1T-TaSe2 (P-3m1), -2% uniaxial strain along [1-100] by HSE06+D3(BJ) -> density of states within about 0.2 eV of the Fermi level 0.365 states/eV per atom, mean Fermi velocity 7.308 10⁵ m/s, energy relative to the unstrained cell 4.295 meV/atom, uniaxial stress, positive in tension -3.334 GPa
C12H6CdF2N2O4 (C2/c, #15) by r²SCAN+rVV10 (remark: elastically unstable) -> elastic constant (C11) 105 GPa, elastic constant (C12) 31.2 GPa, elastic constant (C13) 32.3 GPa, elastic constant (C22) 22.5 GPa, elastic constant (C23) 13.5 GPa, elastic constant (C33) 57.3 GPa
HgMg7S6Se2 (P3m1) by HSE06 -> calculated band gap 2.39 eV
BaIn2O4 (P2_1/m, #11), vacancy on the Ba sublattice, in the growth regime where the defect forms most readily by r²SCAN with HSE06 band edges -> formation energy with Fermi level at valence band top (charge +3) 3.48 eV, formation energy with Fermi level at valence band top (charge +1) 3.58 eV, formation energy with Fermi level at valence band top (charge -1) 4.84 eV, formation energy with Fermi level at valence band top (charge -2) 5.96 eV
CHf2Te (R-3m, #166) by PET-MAD-S 1.6 (machine-learned potential) (remark: without LO-TO splitting) -> highest zone-center phonon 541 cm-1
NZr2 (R-3m, #166) by r2SCAN -> states at the Fermi level 0.34 per eV per atom
AgMoO4Tl (P2_1/m, #11) by r²SCAN shifted to the HSE06 gap -> refractive index at long wavelengths 2.06, electronic permittivity 4.25, refractive index at 589 nm 2.14, birefringence at long wavelengths 0.102, birefringence at 589 nm 0.116, Abbe number 19
Zn0.5Cd0.5Se/Zn0.5625Cd0.3125Mg0.125S0.3125Se0.4375Te0.25 heterojunction (substrate: InP(001)) by HSE06 + spin-orbit coupling -> electron barrier from the first layer into the second 0.302 eV, hole barrier from the first layer into the second -0.206 eV, calculated first layer's gap 1.75 eV, calculated second layer's gap 1.85 eV